Computed values

r2SCAN+rVV10 gives IrNiSe₄ in No. 12 a worst-axis resistivity scaling figure of merit ρ_0 × λ of 37.6 ×10⁻¹⁶ Ω m².